DFT results

At the r2SCAN level, CaNi12B6 (R-3m) shows a permittivity at 633 nm (ε1) of -6.0 and a permittivity at 633 nm (ε2) of 19.
At the r2SCAN level, Y6Fe (Pnma) shows an electrons outside the atoms per formula unit of 0.23.
According to r2SCAN, hexagonal intermetallic Y3PtAu2In3 (No. 189) (remark: metallic, and in good metals electrons carry most of the heat) has a bulk over shear modulus of 2.10, a longitudinal sound speed of 4.06 km/s, a transverse sound speed of 2.19 km/s, a mean sound speed of 2.45 km/s, a Debye temperature of 258 K and a minimum lattice thermal conductivity of 0.59 W/(m K).
At the r2SCAN level, hexagonal AgCd3Zr3F20 (silver cadmium zirconium fluoride) (No. 176) (remark: has imaginary modes; without LO-TO splitting) shows a top optical phonon of 623 cm⁻¹.
According to r2SCAN+SOC, La_Y in CrB-type YSi (1 in 16) has a density of states within about 0.4 eV of the Fermi level of 0.511 states/eV per atom.
At the r2SCAN+rVV10 level, monoclinic Li(NH3)2Cl (No. 15) shows an electron mass (at 11° from a) of 0.53 m_e and an electron mass (across that direction) of 0.62 m_e.
At the r2SCAN+rVV10 level, amorphous Ge16Se75S9 (remark: a learned potential made the glass; this method failed its lab check; its conductivities tend to be low) shows a Allen-Feldman thermal conductivity (600 K) of 0.128 W/(m K).
At the r2SCAN level, orthorhombic La2Hf2O7 (lanthanum hafnium oxide) (No. 36) shows an energy of formation of -3.8 eV per atom.
At the HISS level, tetragonal InHCl (No. 139) (at 4 GPa) shows a volume of 20 Å³ per atom.
At the r2SCAN+U+rVV10 level, monoclinic CrI3 shows a Curie temperature of 71 K, a mean field temperature of 129 K, a Curie Weiss temperature of 129 K, a magnon bandwidth of 37 meV, a spin wave stiffness of 49 meV Å² and an exchange stiffness of 0.43 pJ/m. In experiments on CrI3 (phase not stated), the Curie temperature is 45 K (two-dimensional crystal) and the Curie-Weiss temperature is 70 K (fit above about 80 K).
At the r2SCAN level, monoclinic K2CuGa3Se6 (potassium copper gallium selenide) (No. 15) shows a lattice constant a of 11.057 Å, a lattice constant b of 11.091 Å, a lattice constant c of 20.827 Å and a cell angle β of 97.60 degrees.
At the r2SCAN+rVV10 level, cubic ScAl3(111) on a rhombohedral GeSb2Te4(0001) substrate (remark: this method failed a lab check: work of separation) shows a work of separation of 0.69 J/m².